Li2PdO2 (Immm) | r2SCAN + SOC | undoped Seebeck coefficient (900 K) -407 μV/K
BaLaAgTe2S (Cmcm) | HSE06 + SOC | undoped Seebeck coefficient (900 K) -99 μV/K
SrAg2O4 (I4_1/a) | r2SCAN + SOC (remark: The undoped crystal's own electrons and holes change the coefficient by 10 μV/K or more up to 10¹⁹ per cm³ at 900 K, and the second set's often at heavier doping and lower temperature too. Those values hang on the gap, and on giving electrons and holes the same relaxation time. r2SCAN usually makes a gap too narrow. HSE06 gives these bands a gap of 2.47 eV; The holes are so heavy that they may hop rather than move in bands, which the calculation assumes) | undoped Seebeck coefficient (900 K) -289 μV/K
Li3PrSb2 (P-3m1) | r2SCAN + SOC (remark: The undoped crystal's own electrons and holes change the coefficient by 10 μV/K or more up to 10¹⁹ per cm³ at 300 K, up to 10²⁰ at 600 K and up to 10²⁰ at 900 K, and the second set's often at heavier doping and lower temperature too. Those values, of which some even have their sign reversed, hang on the overlap, and on giving electrons and holes the same relaxation time. r2SCAN can close a real gap. In the DFT code and without spin-orbit coupling, HSE06 gives these bands a gap of 0.07 eV) | undoped Seebeck coefficient (a, 300 K) -87 μV/K | undoped Seebeck coefficient (a, 600 K) -87 μV/K | undoped Seebeck coefficient (a, 900 K) -79 μV/K | undoped Seebeck coefficient (c, 300 K) 16 μV/K | undoped Seebeck coefficient (c, 600 K) 34 μV/K | undoped Seebeck coefficient (c, 900 K) 50 μV/K
2H-MoSe2 | HSE06 + SOC | undoped Seebeck coefficient (900 K) -140 μV/K
Ca3In2P4 (Pnnm) | r2SCAN + SOC | undoped Seebeck coefficient (a, 600 K) 761 μV/K | undoped Seebeck coefficient (a, 900 K) 492 μV/K | undoped Seebeck coefficient (b, 600 K) 445 μV/K | undoped Seebeck coefficient (b, 900 K) 276 μV/K | undoped Seebeck coefficient (c, 600 K) -792 μV/K | undoped Seebeck coefficient (c, 900 K) -537 μV/K
MgCuAs (P4/nmm) | r2SCAN + SOC (remark: The undoped crystal's own electrons and holes change the coefficient by 10 μV/K or more up to 10¹⁹ per cm³ at 300 K, up to 10²⁰ at 600 K and up to 10²⁰ at 900 K, and the second set's often at heavier doping and lower temperature too. Those values hang on the gap, and on giving electrons and holes the same relaxation time. r2SCAN usually makes a gap too narrow. HSE06 gives these bands a gap of 0.16 eV) | undoped Seebeck coefficient (300 K) 95 μV/K | undoped Seebeck coefficient (600 K) 70 μV/K | undoped Seebeck coefficient (900 K) 50 μV/K
NdPt3B (P4mm) | HSE06 | undoped Seebeck coefficient (a, 300 K) 1 μV/K | undoped Seebeck coefficient (a, 600 K) 3 μV/K | undoped Seebeck coefficient (a, 900 K) 5 μV/K | undoped Seebeck coefficient (c, 300 K) -1 μV/K | undoped Seebeck coefficient (c, 600 K) -3 μV/K | undoped Seebeck coefficient (c, 900 K) -5 μV/K